compound & symmetry & theory & result \\
\hline
α-Mg$_{2}$C$_{3}$ & - & rSCAN & unit cell volume (10 atoms) 124.0 Å³; volume per atom 12.40 Å³ \\
tetragonal Tl$_{2}$BrI & P4/mmm & PET-MAD-S 1.6 (machine-learned potential) & unit cell volume 141.7 Å³; number of formula units Z 1 \\
Ag2ZnSi2 & C2/m & HSE12 & unit cell volume 181.0 Å³; number of atoms in the cell 10 \\
trigonal HfTi$_{2}$Te$_{6}$ & P$\bar{3}$1m & r²SCAN+D3(BJ) & unit cell volume 254.6 Å³; number of formula units Z 1 \\
orthorhombic HfAgGa & Amm2 & PET-OMat-S (machine-learned potential) & unit cell volume 109.3 Å³; number of formula units Z 2; volume per atom 18.21 Å³ \\
rhombohedral MgMn$_{7}$O$_{12}$ & R$\bar{3}$ & PBE+U & cell volume V (hexagonal axes, 60 atoms) 622.8 Å³ \\
Li3SrGaTe4 & P-43m & PET-OMAD-S (machine-learned potential) & cell volume 277.1 Å³; number of formula units Z 1 \\
pyrochlore Nd$_{2}$Zr$_{2}$O$_{7}$ & - & MACE-MPA-0 (machine-learned potential) & cell volume V 1257 Å³; number of formula units Z 8 \\